At the DFT-r2SCAN level, ScZr3 [Pmm2] shows an elastic constant C44 of 39.9 GPa, an elastic constant C55 of 51.2 GPa and an elastic constant C66 of 41.9 GPa.
At the r2SCAN+rVV10 level, InGaSeS [P-3m1] shows an elastic constant C11 of 91.0 GPa, an elastic constant C12 of 27.8 GPa, an elastic constant C13 of 11.5 GPa, an elastic constant C33 of 36.0 GPa, an elastic constant C44 of 9.6 GPa and an elastic constant C14 of 0.2 GPa.
According to r2SCAN+U, AgCrOF4 [P-1] has an elastic constant C45 of -13.4 GPa, an elastic constant C46 of 2.7 GPa and an elastic constant C56 of -14.9 GPa.
According to r2SCAN+rVV10, TiAsSe4 [C2/m] has an elastic constant C46 of -15.7 GPa.
According to DFT-r2SCAN, Y2Re3Si5 [P4/mnc] has an elastic constant C11 of 332 GPa, an elastic constant C12 of 125 GPa, an elastic constant C13 of 107 GPa, an elastic constant C33 of 245 GPa, an elastic constant C44 of 87.9 GPa and an elastic constant C66 of 119 GPa.
According to DFT-r2SCAN, ordered NiGe0.75Si0.25 [Pm] has an elastic constant C44 of 86.2 GPa, an elastic constant C55 of 122 GPa, an elastic constant C66 of 121 GPa, an elastic constant C15 of 4.4 GPa, an elastic constant C25 of -0.4 GPa and an elastic constant C35 of -6.8 GPa.
At the DFT-r2SCAN level, BiMgPtO6 [P42nm] shows an elastic constant C11 of 203 GPa, an elastic constant C12 of 155 GPa, an elastic constant C13 of 115 GPa, an elastic constant C33 of 343 GPa, an elastic constant C44 of 72.4 GPa and an elastic constant C66 of 153 GPa.
According to DFT-r2SCAN, ScZrCSe [P-3m1] has an elastic constant C11 of 270 GPa, an elastic constant C12 of 72.3 GPa, an elastic constant C13 of 75.0 GPa, an elastic constant C33 of 274 GPa, an elastic constant C44 of 103 GPa and an elastic constant C14 of 5.2 GPa.
At the DFT-r2SCAN level, PdAgZn6 [P-6m2] shows an elastic constant C11 of 162 GPa, an elastic constant C12 of 97.1 GPa, an elastic constant C13 of 84.7 GPa, an elastic constant C33 of 191 GPa and an elastic constant C44 of 39.5 GPa.
At the DFT-r2SCAN level, Sr2Rh5Si4 [Fmmm] shows an elastic constant C11 of 259 GPa, an elastic constant C12 of 58.0 GPa, an elastic constant C13 of 104 GPa, an elastic constant C22 of 160 GPa, an elastic constant C23 of 99.8 GPa and an elastic constant C33 of 207 GPa.
According to r2SCAN+rVV10, MnVSe4 [C2/m] has an elastic constant C46 of -11.8 GPa.
At the DFT-r2SCAN level, ordered Cd0.8Zn0.2S [R3m] shows an elastic constant C11 of 91.1 GPa, an elastic constant C12 of 48.0 GPa, an elastic constant C13 of 45.1 GPa, an elastic constant C33 of 108 GPa, an elastic constant C44 of 15.8 GPa and an elastic constant C14 of -7.8 GPa.
At the DFT-r2SCAN level, LaYPdPt [Amm2] shows an elastic constant C44 of 24.1 GPa, an elastic constant C55 of 38.0 GPa and an elastic constant C66 of 32.7 GPa.
At the DFT-r2SCAN level, Ti4Mo3 [Cm] shows an elastic constant C46 of 5.9 GPa.
According to DFT-r2SCAN, Sc2ZnIn3 [Fmmm] has an elastic constant C11 of 114 GPa, an elastic constant C12 of 42.6 GPa, an elastic constant C13 of 42.4 GPa, an elastic constant C22 of 141 GPa, an elastic constant C23 of 58.6 GPa and an elastic constant C33 of 142 GPa.
According to r2SCAN+rVV10, LiZnPSe4 [I-4] has an elastic constant C16 of -3.7 GPa.